DFT results

Formula  Symmetry  Functional  Result
orthorhombic Co2SbSc6  Immm  r2SCAN meta-GGA  electrons per atom (filled shells, Sb 5p) 4.0; band centre from the Fermi level (filled shells, Sb 5p) -3.75 eV
monoclinic As4HfNi3PdZr2  Pm  r2SCAN meta-GGA  electrons per atom (filled shells, Hf 5d) 3.1; band centre from the Fermi level (filled shells, Hf 5d) -3.28 eV; electrons per atom (filled shells, Zr 4d) 3.1; band centre from the Fermi level (filled shells, Zr 4d) -3.08 eV; electrons per atom (filled shells, Ni 3d) 8.9; band centre from the Fermi level (filled shells, Ni 3d) -2.27 eV
orthorhombic AuGaMgPd  Pmmm  r2SCAN meta-GGA  electrons per atom (filled shells, Pd 4d) 9.5; band centre from the Fermi level (filled shells, Pd 4d) -3.32 eV; electrons per atom (filled shells, Au 5d) 9.7; band centre from the Fermi level (filled shells, Au 5d) -5.45 eV; electrons per atom (filled shells, Ga 4s) 1.3; band centre from the Fermi level (filled shells, Ga 4s) -7.01 eV
monoclinic Ag3Sr6Zn  P21/m  r2SCAN meta-GGA  electrons per atom (filled shells, Ag 4d) 9.9; band centre from the Fermi level (filled shells, Ag 4d) -5.04 eV; electrons per atom (filled shells, Zn 3d) 10; band centre from the Fermi level (filled shells, Zn 3d) -7.33 eV